Simulation summary

Formula & Space group & System & Method & Result \\
\hline
pyrite-type MgSe2 & Pa-3, #205 & - & r2SCAN+rVV10 & elastic shear modulus 35 GPa; elastic modulus (E) 87 GPa \\
PtPdRuNb & Pmmm, #47 & - & DFT (r2SCAN) & electric field gradient V_zz at Nb -1.48 ×10²¹ V/m²; Nb quadrupolar coupling constant C_Q (absolute value) 11.5 MHz; highest NQR transition frequency for Nb 1.91 MHz; electric field gradient V_zz at Ru -4.33 ×10²¹ V/m²; η of the EFG at Ru 0.60 \\
VSnO4 & Cmmm, #65 & double counting: fixed, bands: pbesol, kelvin: 600 & PBEsol+DMFT at 600 K with a fixed double counting & magnetic-ion PDOS normalized to the total DOS at the poorer DMFT gap edge (0 when the gap is absent or determined by a wide band) 85 % \\
Al3NiAg2 & P4/mmm, #123 & - & DFT (r2SCAN) & electronic density of states near the Fermi level (within about 0.2 eV) 0.199 states/eV per atom; direction-averaged ω_p 6.138 eV; Drude ħω_p (ab-plane component) 6.453 eV; Drude plasma frequency for light polarized along c 5.454 eV; ρ × λ (directional average) 15.21 10⁻¹⁶ Ω m²; bulk resistivity × MFP, basal plane 13.77 10⁻¹⁶ Ω m² \\